Calculated properties

tetragonal Ba2CuNRu (P4/mmm, no. 123) by r2SCAN+rVV10 → ε″ (interband, 3 eV) 7.0, ε″ (interband, 5 eV) 3.3
Na6O(CO3)2 (R-3), (10-14) surface by DFT (r2SCAN) → surface formation energy 0.3 J/m²
cubic Ag3Cu (Pm-3m, no. 221) by PET-OMat-S (machine-learned potential) → ΔHf 0.1 eV/atom
hexagonal B6CrTa2 (P6/mmm, no. 191) by DFT (r2SCAN) → volume scaling exponent of the magnetic moment 1.61, K 268 GPa
rhombohedral C2SiTi (R3m, no. 160), -1% biaxial strain in the (0001) plane by DFT (r2SCAN) → minimum optical phonon frequency ω_min at the Γ point (imaginary modes negative) 66.15 cm^-1, average high-frequency dielectric constant 12.15, long-wavelength refractive index n∞ averaged over polarisation directions 3.486
monoclinic Cu3Pd2Ti2 (C2/m, no. 12) by DFT (r2SCAN) → elastic constant C46 7.9 GPa
triclinic B2O6PdSn (P-1, no. 2) by DFT (r2SCAN) → energy separation between the two highest valence bands 0.53 eV
monoclinic Ge3K2Te5 (C2/m, no. 12) by r2SCAN+rVV10 shifted to the HSE06 gap → absorption coefficient at 589 nm from direct transitions 19 per μm, ideal solar conversion efficiency of a 0.5 micron thick PV cell without phonon-assisted absorption 4.3 %